Calculated properties

NaCd2InSe3S (space group Cm) / GGA-PBEsol / v_L (polycrystal) 3.489 km/s / isotropic aggregate V_S 1.558 km/s / θ_D from the mean sound velocity 172.1 K